Computed values

Ga4SSe5 (space group C2/m) / r2SCAN meta-GGA / ⟨d⟩ from the Ga site to its 6 NNs 2.593 angstrom
amorphous Si55Al37Ti8 oxide / HSE06 hybrid DFT (remark: a learned potential made the glass) / theoretical band gap including tail states 4.789 eV